Computed values

When tetragonal Ba1 In2 Sn1 Zn1 (space group I4mm, No. 107) is calculated with r2SCAN meta-GGA, the interband ε2 at 0.5 eV is 69, the interband ε2 at 0.75 eV is 28, the interband ε2 at 1 eV is 24, the interband ε2 at 1.25 eV is 27, the interband ε2 at 1.5 eV is 27 and the interband ε2 at 2 eV is 28. We ran r2SCAN+U+rVV10 shifted to the HSE06 gap on rhombohedral Bi1 Br8 Co2 Cs1 (space group R3̄, No. 148) and found that its photon energy hν at the 1 per micron onset of direct absorption is 3.48 eV, its calculated blueshift of the absorption onset from the bandgap is 0.07 eV, its photon energy hν at the 10 per micron onset of direct absorption is 3.74 eV, its direct absorption coefficient at 589 nm is 0.00 per μm and its photovoltaic efficiency limit of a 0.5 μm film from direct optical transitions is 1.3 %. We ran PBEsol+DMFT at 600 K with a fixed double counting on TaNb4Mn4P4 (space group I4/m) (double counting: fixed, bands: pbesol, kelvin: 600) and found that its magnetic-ion character at the poorer band edge in DMFT, set to 0 if gapless or if a wide band determines the gap is 0.00 %. We ran r2SCAN+U on monoclinic Co1 Nd2 O6 Pt1 (space group P2₁/c, No. 14) (temperature: 600 K) and found that its median mean free path of heat-carrying phonons is 18 nm, its median velocity of the phonons responsible for heat conduction is 2.6 km/s and its thermal-conductivity-weighted median phonon lifetime is 6.6 ps. When triclinic C₄H₄N₄O₈ (space group P1̄, No. 2) is calculated with r2SCAN+rVV10, the per-atom electron population of the occupied N(2p) states is 2.1 and the N 2p-band center vs. VBM (occupied states) is -7.11 eV. We ran r2SCAN meta-GGA on monoclinic Co3 La8 Rh2 (space group C2/m, No. 12) and found that its plasma frequency is 2.41 eV, its rms band velocity at the Fermi level is 3.15 ×10⁵ m/s, its ρ0λ product is 28.6 ×10⁻¹⁶ Ω m², its lowest plasma frequency ωp is 2.30 eV, its ħω_p (max) is 2.55 eV and its resistivity–mean free path product along the best axis is 26.0 ×10⁻¹⁶ Ω m². When rhombohedral Al1 Ga2 Lu1 S6 (space group R3, No. 146) is calculated with DFT (PBEsol), the static dielectric constant ε0 is 24.1. When a nearest-neighbor V_Cd–V_Cd pair in zinc blende CdTe (space group F4̄3m, No. 216) is calculated with HSE06 hybrid DFT (remark: v_Cd–v_Cd can rearrange into a lower defect; shallow levels aren't counted), the lowest stable charge state q_min is -3 e. We ran r2SCAN with HSE06 band edges on Sn on Bi's site in Ba2BiSbO6 (space group R-3) (in the growth that favours it most) and found that its defect formation energy at the valence band maximum (q = +1) is -1.14 eV, its defect formation energy at the valence band maximum (q = 0) is 1.33 eV and its defect formation energy at the valence band maximum (q = -1) is 3.33 eV. We ran r2SCAN meta-GGA on cubic Hg1 Tm1 (space group Pm3̄m, No. 221) and found that its mean formation energy of a set of vacancies is 1.15 eV. When the Al₂O₃ (0001) (R3̄c)/WS₂ (0001) (P6₃/mmc) interface is calculated with r2SCAN+rVV10 with HSE06 band edges, the valence band lineup (film measured from the substrate) is -1.88 eV and the conduction band lineup (film measured from the substrate) is 4.81 eV. We ran r2SCAN meta-GGA on the (111) surface of ZnAs2 (space group C2/c) and found that its surface energy per unit area is 0.49 J m⁻². We ran r2SCAN meta-GGA on orthorhombic La2 Mg4 Pt1 Rh1 (space group Amm2, No. 38) and found that its calculated VBM–CBM gap is 0.00 eV. We ran r2SCAN+rVV10 on monoclinic Cl2 I1 Nb1 O1 (space group C2, No. 5) and found that its mh* along b is 1.3 m_e, its hole effective mass at 19° from the c* axis is 7.6 m_e and its mh at 19° to [100] is 9.4 m_e. We ran r2SCAN meta-GGA on the interface between NbRh₃ and ZnO (0001̄) and found that its interface energy E_int is 1.08 J m⁻². We ran r2SCAN meta-GGA on Zn3BeTe4 (space group I-42m) and found that its total magnetic moment per atom is 0.00 μB/atom. When K2CaMgBi2 (space group P-4m2) is calculated with r2SCAN+rVV10, the Ca–Bi nearest-neighbor distance is 3.11 Å, the Mg–Bi nearest-neighbor distance is 3.11 Å and the K–Bi nearest-neighbor distance is 3.63 Å. When tetragonal Ge3 In1 Pd4 Sr2 (space group P4̄m2, No. 115) is calculated with r2SCAN meta-GGA, the stiffness coefficient c11 is 130 GPa, the stiffness coefficient c12 is 50.3 GPa, the stiffness coefficient c13 is 81.9 GPa, the stiffness coefficient c33 is 121 GPa, the stiffness coefficient c44 is 36.1 GPa and the stiffness coefficient c66 is 22.5 GPa. When Tl2CdSnTe4 (space group I-42m) is calculated with r2SCAN + spin-orbit coupling (remark: The undoped crystal's own electrons and holes change the coefficient by 10 μV/K or more up to 10¹⁸ per cm³ at 600 K and up to 10¹⁹ at 900 K, and the second set's often at heavier doping and lower temperature too. Those values, of which some even have their sign reversed, hang on the gap, and on giving electrons and holes the same relaxation time. r2SCAN usually makes a gap too narrow. HSE06 gives these bands a gap of 0.68 eV), the intrinsic carrier conc. (T = 300 K) is 9e+14 per cm³, the intrinsic carrier conc. (T = 600 K) is 3.3e+17 per cm³ and the intrinsic carrier conc. (T = 900 K) is 3.5e+18 per cm³. We ran r2SCAN + spin-orbit coupling on hole carriers in cubic Mg6 O8 Pd1 (space group Fm3̄m, No. 225) (remark: The holes are so heavy that they may hop rather than move in bands, which the calculation assumes) and found that its Seebeck coefficient at 600 K and a carrier concentration of 1e+18 cm⁻³ is 866 uV/K, its Seebeck coefficient at 600 K and a carrier concentration of 1e+19 cm⁻³ is 668 uV/K, its Seebeck coefficient at 600 K and a carrier concentration of 1e+20 cm⁻³ is 470 uV/K and its Seebeck coefficient at 600 K and a carrier concentration of 1e+21 cm⁻³ is 275 uV/K. We ran r2SCAN+rVV10 on F-43m CdS(110) on Pnma LaYO3(100) and found that its work of separation (WoS) is 1.15 J m⁻², its shortest film–substrate distance is 2.17 Å and its interface dipole potential is 0.906 eV. We ran SCAN+rVV10 on a (100)-oriented surface of tetragonal ordered CdS₀.₂Se₀.₈ (space group I4̄m2, No. 119) (6.4 Å slab) and found that its calculated lowest direct band-gap energy E_dir is 1.764 eV. We ran r2SCAN meta-GGA on cubic Ga1 Ru1 V6 (space group Pm3̄, No. 200) and found that its vanadium electric field gradient (Vzz) is -3.71 ×10²¹ V/m², its EFG asymmetry (V) is 0.36, its unsigned quadrupole coupling constant (QCC) of V is 4.67 MHz, its max. NQR freq. (V) is 0.988 MHz, its ruthenium electric field gradient (Vzz) is 0.00 ×10²¹ V/m² and its gallium electric field gradient (Vzz) is 0.00 ×10²¹ V/m². We ran r2SCAN+rVV10 on triclinic C₆H₁₈CoHgN₄S₅Sb₂ (space group P1̄, No. 2) and found that its conduction-band effective mass at 9° from [11̄0] is 20 m_e and its conduction-band effective mass at 11° from [110] is 44 m_e.